Within r²SCAN+rVV10, amorphous C28N28Si26H18 at 2.897 g/cm³ (remark: a learned potential made the glass) is found to have an E-modulus of 268.345 GPa, a mean number of nearest neighbours of 3.511, a mean bond length of 1.694 angstrom, a per-atom formation energy of -0.381 eV atom⁻¹ and a mean normal stress (positive in compression) of 9.355 GPa.
melt-quenched amorphous Si9H (2.382 g/cc) was studied in r²SCAN+rVV10 (remark: a learned potential made the glass), where its E-modulus equals 115.617 GPa, its mean bond length equals 2.339 angstrom, its per-atom formation energy equals 0.272 eV atom⁻¹ and its mean normal stress (positive in compression) equals 3.137 GPa.
melt-quenched amorphous BCH (atomic ratio B:C:H = 46:46:8, 2.649 g/cc) was studied in r²SCAN+rVV10 (remark: a learned potential made the glass), where its E-modulus equals 384 GPa, its mean number of nearest neighbours equals 4.39, its mean bond length equals 1.634 angstrom, its per-atom formation energy equals 0.367 eV atom⁻¹ and its mean normal stress (positive in compression) equals 12 GPa.
La3FeSn (P4mm) was studied in r²SCAN, where its E-modulus equals 68.9 GPa, its Poisson's coefficient ν equals 0.27, its crystallographic density Dx equals 6.79 g cm⁻³, its incompressibility K equals 49.4 GPa and its K/μ equals 1.83.
melt-quenched amorphous silicon-boron-carbon-nitrogen (22 at.% Si, 15 at.% B, 50 at.% C and 13 at.% N, 3.073 g/cc) was studied in r²SCAN+rVV10 (remark: a learned potential made the glass), where its E-modulus equals 374 GPa, its mean number of nearest neighbours equals 3.75, its mean bond length equals 1.688 angstrom, its per-atom formation energy equals 0.121 eV atom⁻¹ and its mean normal stress (positive in compression) equals 12 GPa.
Within r²SCAN+rVV10, melt-quenched amorphous silicon-nitrogen (45 at.% Si and 55 at.% N, 2.986 g/cc) (remark: a learned potential made the glass) is found to have an E-modulus of 272.137 GPa, a mean number of nearest neighbours of 3.457, a mean bond length of 1.780 angstrom, a per-atom formation energy of -1.020 eV atom⁻¹ and a mean normal stress (positive in compression) of -5.241 GPa.
amorphous Si74H26 at 1.964 g/cm³ was studied in r²SCAN+rVV10 (remark: a learned potential made the glass), where its E-modulus equals 70.314 GPa, its mean number of nearest neighbours equals 3.991, its mean bond length equals 2.348 angstrom, its per-atom formation energy equals 0.212 eV atom⁻¹ and its mean normal stress (positive in compression) equals 0.727 GPa.